DFT results

formula  symmetry  system  method  remark  result
Cs3TiF7  P4/mbm  electrons  r2SCAN with spin–orbit coupling  The electrons are so heavy that they may hop rather than move in bands, which the calculation assumes  thermopower at 600 K for a doping level of 1e+18 cm⁻³ -860 uV/K; thermopower at 600 K for a doping level of 1e+19 cm⁻³ -662 uV/K; thermopower at 600 K for a doping level of 1e+20 cm⁻³ -463 uV/K; thermopower at 600 K for a doping level of 1e+21 cm⁻³ -262 uV/K
K2Mg2AsP  P4mm  O on P's site, in the growth that favours it most  r2SCAN+rVV10 with HSE06 band edges  -  defect formation energy at mid-gap 1.80 eV
Sr3Pd6Bi2Sb  #164  -  r2SCAN  -  bulk modulus 48 GPa
Zr2Fe3Ge  #194  -  PBEsol+DMFT at 600 K with a fixed double counting, paramagnetic  -  charge gap of the paramagnetic DMFT solution 0.0 eV; ratio of the DMFT effective mass to the band mass 2.78; DMFT Sommerfeld coefficient Cel/T per formula unit 109.6 mJ/(mol K²); largest unscreened (instantaneous) local moment along one axis within DMFT 2.08 μB; largest dynamically screened local magnetic moment along a single axis in the paramagnetic phase (DMFT) 1.15 μB
CoCu (10-11) surface  #166  4.3 Å film  r2SCAN  -  net magnetization 0.94 μ_B/atom
Ca5Ga6O14  #36  -  r2SCAN  -  root-mean-square displacement of oxygen atoms along a at 298 K 0.100 Å; rms displacement of O along the b axis at 298 K 0.102 Å; O c-axis RMS displacement at 298 K 0.086 Å
BaCeN2  #194  -  r2SCAN  -  κL along a at 300 K (BTE, r2SCAN) 2.91 W/(m K); phonon thermal conductivity along b at 300 K from r²SCAN Boltzmann transport calculations 2.91 W/(m K); κL along c at 300 K (r2SCAN-BTE) 3.14 W/(m K); mean free path above which phonons carry half of the heat at 300 K (Boltzmann transport, r²SCAN) 7.1 nm; isotopically pure average lattice thermal conductivity at 300 K (r2SCAN, BTE) 2.99 W/(m K); four-phonon contribution to the total scattering rate of heat-carrying phonons at 300 K (BTE, r2SCAN) 9.0 %
Cu3Co3Te2O16  #1  -  r2SCAN+U  -  saturation magnetic polarisation Js 0.045 T